Computed values

* amorphous ZrSiO4, Bi on Zr's site, mean over sites: HSE06 (remark: this method failed its lab check; a learned potential made the glass) effective correlation energy U (charge 0) -0.24 eV, effective correlation energy U (charge -1) 3.72 eV